Calculated properties

We ran MN15-L on rutile VO2 [P42/mnm] and found that its total magnetic moment per atom is 0.33 μB/atom.